Simulation summary

Formula & Space group & Theory & Conduction-band deformation potential [eV] \\
\hline
Cd$_{2}$Si$_{2}$BiAs$_{3}$ & #5 & strained cells' levels (r²SCAN, without spin-orbit coupling) & 6.4 \\